Calculated properties

C54-titanium disilicide, (101) slab / DFT-PBEsol / vacuum work function 4.93 eV; vs lab value: TiSi2 (Fddd): work function 3.95 eV
PrRhIn [P-62m] / DFT (r2SCAN) / average volume per atom 22.7 Å³/atom
titanium dioxide (TiO2) [C2/m] / DFT (r2SCAN) / formation energy from the elements -3.31 eV/atom; vs lab value: TiO2 (phase not stated): formation enthalpy -912 kJ/mol (298 K)
Na2CaMgSb2 [Pmc21] / r2SCAN+rVV10 / nearest-neighbour bond length d(Mg–Sb) 2.83 Å / nearest-neighbour bond length d(Na–Sb) 3.07 Å / nearest-neighbour bond length d(Ca–Sb) 3.15 Å
Al2Hg [Fm-3m] / DFT (r2SCAN) / calculated energy band gap 0.00 eV
AlHg2KSe4 [I222] / r2SCAN+rVV10 / per-atom electron population of the occupied K(3p) states 6.0 / K 3p-band center vs. VBM (occupied states) -12.94 eV / per-atom electron population of the occupied Hg(5d) states 9.9 / Hg 5d-band center vs. VBM (occupied states) -6.52 eV / per-atom electron population of the occupied Al(3p) states 1.7 / per-atom electron population of the occupied Se(4p) states 4.8
Y3ONS2 [C2/m], holes in the valence band / r2SCAN + spin-orbit coupling / thermoelectric power (TEP) at 600 K with doping of 1e+18 per cubic centimetre 652 μV/K / thermoelectric power (TEP) at 600 K with doping of 1e+19 per cubic centimetre 454 μV/K / thermoelectric power (TEP) at 600 K with doping of 1e+20 per cubic centimetre 260 μV/K / thermoelectric power (TEP) at 600 K with doping of 1e+21 per cubic centimetre 101 μV/K
AgNiO5As [P-1] / hybrid DFT (HSE06) / clamped-ion dielectric permittivity ε(∞) 6.71 / refractive index 2.59 / birefringence 1.178 / sub-gap reflectivity R 0.196 / electronic polarizability 15.0 Å³ per formula unit
orthorhombic TiLa2O5, fluorine-for-oxygen substitution, site 4c at 0.49 0.25 0.1, in the growth that favours it most / r2SCAN with HSE06 band edges (remark: further charges may be stable) / formation energy in the +1 charge state with the Fermi level at the valence band maximum -3.65 eV
Ni3Cu [P4/mmm] / DFT-PBEsol / electronic mean free path λ at T = 300 K weighted by contribution to the current 17 nm / absolute value of the transport spin polarization 0.0 %
CaLa2PbO6 [R-3] / DFT (r2SCAN) / calculated energy band gap 3.12 eV
Ba(BrO3)2 [C2/c] / r2SCAN shifted to the HSE06 gap / static refractive index n(0) 1.75 / clamped-ion dielectric permittivity ε(∞) 3.05 / n(589 nm) 1.78 / optical birefringence (λ → ∞) 0.123 / 589 nm birefringence 0.130 / νd 39